Q: What does r²SCAN+rVV10 give for FeCH₃PO₃·H₂O (P2₁)?
A: The unit cell volume is 231.4 Å³ and the number of formula units Z is 2.

Q: What does r²SCAN+U give for LiMnGaF₆ (P3̄1c)?
A: The unit cell volume is 199.4 Å³ and the number of formula units Z is 2.

Q: What does HSE give for CsNa₂As (Fm3̄m)?
A: The unit cell volume is 460.7 Å³ and the number of atoms in the cell is 16.

Task: estimate the rVV10 result for WMo₂O₈ (P3̄m1).
Answer: unit cell volume 171.6 Å³ and number of formula units Z 1